DFT results

[MS2] orthorhombic silver chromate: cell volume V (28 atoms) = 382.5 Å³